DFT results

* Li3CuP3 (C2/m): r²SCAN bare Drude plasma energy 3.27 eV, minimum unscreened plasma energy over polarizations 1.83 eV, lowest volume plasmon energy Ep 1.62 eV, width Δ(ħω) of the transparency band above the plasmon 0.00 eV, solar absorptance αs (opaque) 65 %, daylight transmittance of a 10 nm film 55 %
* La2Ir4Ga3Sb (P-4m2, No. 115): r²SCAN bare Drude plasma energy 3.48 eV, minimum unscreened plasma energy over polarizations 1.95 eV, lowest volume plasmon energy Ep 14.45 eV, −ε′/ε″ (633 nm) 0.14, solar absorptance αs (opaque) 43 %, daylight transmittance of a 10 nm film 26 %
* HfTiCoRh (F-43m): r²SCAN bare Drude plasma energy 4.08 eV, lowest volume plasmon energy Ep 14.44 eV, solar absorptance αs (opaque) 46 %, daylight transmittance of a 10 nm film 27 %, mean interband ε″ (800–2500 nm) 33
* Y6SnBi2Te3 (C2/m): r²SCAN+rVV10 bare Drude plasma energy 3.78 eV, lowest volume plasmon energy Ep 15.32 eV, solar absorptance αs (opaque) 62 %, daylight transmittance of a 10 nm film 41 %, energy width ΔE of the hyperbolic window 0.00 eV, mean interband ε″ (800–2500 nm) 3.0
* PtCuAg2 (P4mm, No. 99): r²SCAN bare Drude plasma energy 6.92 eV, minimum unscreened plasma energy over polarizations 6.46 eV, −ε′/ε″ (633 nm) 0.58, solar absorptance αs (opaque) 30 %, daylight transmittance of a 10 nm film 29 %, energy width ΔE of the hyperbolic window 0.00 eV
* Ag3Zn3In (P63/m): r²SCAN bare Drude plasma energy 7.20 eV, minimum unscreened plasma energy over polarizations 7.01 eV, lowest volume plasmon energy Ep 10.76 eV, −ε′/ε″ (633 nm) 0.52, solar absorptance αs (opaque) 22 %, daylight transmittance of a 10 nm film 18 %
* MgNiB4 (Pbam): r²SCAN bare Drude plasma energy 3.04 eV, minimum unscreened plasma energy over polarizations 2.60 eV, lowest volume plasmon energy Ep 21.07 eV, solar absorptance αs (opaque) 55 %, daylight transmittance of a 10 nm film 34 %, energy width ΔE of the hyperbolic window 0.00 eV
* Ti5AuSb3 (P63/mcm, No. 193): r²SCAN bare Drude plasma energy 2.51 eV, minimum unscreened plasma energy over polarizations 2.08 eV, lowest volume plasmon energy Ep 16.45 eV, −ε′/ε″ (633 nm) 0.02, solar absorptance αs (opaque) 46 %, daylight transmittance of a 10 nm film 32 %
* Hf3GeN (Cmcm): r²SCAN bare Drude plasma energy 3.45 eV, minimum unscreened plasma energy over polarizations 2.51 eV, lowest volume plasmon energy Ep 19.62 eV, solar absorptance αs (opaque) 47 %, daylight transmittance of a 10 nm film 29 %, energy width ΔE of the hyperbolic window 0.00 eV
* BaSrNiO4 (I4mm, No. 107): r²SCAN+U bare Drude plasma energy 2.06 eV, minimum unscreened plasma energy over polarizations 1.24 eV, solar absorptance αs (opaque) 71 %, daylight transmittance of a 10 nm film 67 %, energy width ΔE of the hyperbolic window 0.06 eV, mean interband ε″ (800–2500 nm) 5.4
* ScHf5 (Cm): r²SCAN bare Drude plasma energy 3.43 eV, minimum unscreened plasma energy over polarizations 3.16 eV, lowest volume plasmon energy Ep 8.94 eV, solar absorptance αs (opaque) 43 %, daylight transmittance of a 10 nm film 18 %, energy width ΔE of the hyperbolic window 0.00 eV
* Ta14NbRu (Cmmm, No. 65): r²SCAN bare Drude plasma energy 5.70 eV, minimum unscreened plasma energy over polarizations 4.40 eV, lowest volume plasmon energy Ep 22.18 eV, −ε′/ε″ (633 nm) 0.19, solar absorptance αs (opaque) 34 %, daylight transmittance of a 10 nm film 26 %
* Ba3Pd4P4 (Pmmm, No. 47): r²SCAN bare Drude plasma energy 3.11 eV, minimum unscreened plasma energy over polarizations 2.68 eV, lowest volume plasmon energy Ep 12.29 eV, solar absorptance αs (opaque) 58 %, daylight transmittance of a 10 nm film 47 %, energy width ΔE of the hyperbolic window 0.00 eV
* Ca6Mg2In (P-3m1): r²SCAN bare Drude plasma energy 3.20 eV, minimum unscreened plasma energy over polarizations 3.05 eV, lowest volume plasmon energy Ep 9.62 eV, −ε′/ε″ (633 nm) 1.3, solar absorptance αs (opaque) 29 %, daylight transmittance of a 10 nm film 52 %
* Ca5Rh2Sn (I4/mcm, No. 140): r²SCAN bare Drude plasma energy 1.58 eV, minimum unscreened plasma energy over polarizations 1.02 eV, lowest volume plasmon energy Ep 10.22 eV, solar absorptance αs (opaque) 48 %, daylight transmittance of a 10 nm film 29 %, energy width ΔE of the hyperbolic window 0.00 eV
* Y2CoRh (P4/mmm, No. 123): r²SCAN bare Drude plasma energy 3.53 eV, minimum unscreened plasma energy over polarizations 3.27 eV, lowest volume plasmon energy Ep 10.54 eV, solar absorptance αs (opaque) 46 %, daylight transmittance of a 10 nm film 29 %, energy width ΔE of the hyperbolic window 0.00 eV